First-principles data

TiWP2 (P-3m1); DFT-PBEsol; conventional cell volume: 57.43 Å³; number of atoms in the cell: 4